DFT results

According to AM05, BaIn2Ga2 [I4/mmm, No. 139] has a unit-cell volume of 254.8 Å³ and a number of formula units Z of 2.
At the PBEsol level, Cd4SSe3 [Pm, No. 6] shows a unit-cell volume of 218.8 Å³, a number of atoms in the cell of 8 and a volume per atom of 27.35 Å³.
At the PET-OMAD-S (machine-learned potential) level, Cs2CuScCl6 [P-3m1, No. 164] shows a unit-cell volume (10 atoms) of 268.7 Å³.
According to r²SCAN+rVV10, Nb2S5 [P2_1/m, No. 11] has a unit-cell volume (56 atoms) of 1127 Å³.
According to PET-MAD-S 1.6 (machine-learned potential), TiSi4C5 [P3m1, No. 156] has a unit-cell volume (Z = 1) of 108.9 Å³.
According to r²SCAN, Mg2Cd4TeSSe4 [C2/m, No. 12] has a unit-cell volume (24 atoms) of 544.3 Å³.
According to r²SCAN+rVV10, ThGeTe [P4/nmm, No. 129] has a unit-cell volume of 164.1 Å³ and a number of atoms in the cell of 6.
According to PBE, HfSnS4 [P-4m2] has a unit-cell volume (Z = 1) of 132.7 Å³.
According to MACE-MPA-0 (machine-learned potential), MoCo8 [I4/mmm, No. 139] has a unit-cell volume of 202.4 Å³ and a number of atoms in the cell of 18.
At the PBEsol level, spinel cadmium indate [Fd-3m, No. 227] shows a unit-cell volume of 773.6 Å³, a number of formula units Z of 8 and a volume per atom of 13.81 Å³.
At the r²SCAN level, Mg3Ni2 [P4_2/mnm, No. 136] shows a unit-cell volume of 315.0 Å³ and a number of atoms in the cell of 20.
At the revTPSS level, hexagonal lanthanum oxysulfide shows a unit-cell volume (5 atoms) of 98.65 Å³.